{"compound": "rhombohedral CaCN2(01-12)/cubic SrTiO3(100)", "method": "r2SCAN+rVV10 with HSE06 band edges", "valence offset (film less substrate) [eV]": 0.78, "conduction offset (film less substrate) [eV]": 2.30}